Calculated properties

Zr3TeSe2 (P-6m2) | DFT (r2SCAN) | cell volume V 128.6 Å³ | number of formula units Z 1
Cd8Se5Te3 (P3m1) | DFT-PBEsol | volume of the unit cell 486.6 Å³ | number of formula units Z 1
gittinsite (CaZrSi2O7) | rigid-ion Morse (force field) | volume of the unit cell (22 atoms) 277.1 Å³
Ga3Al2As3Bi2 (R3m) | MACE-MPA-0 (machine-learned potential) | unit cell volume (hexagonal axes) 828.0 Å³ | number of formula units Z 3 | volume per atom 27.60 Å³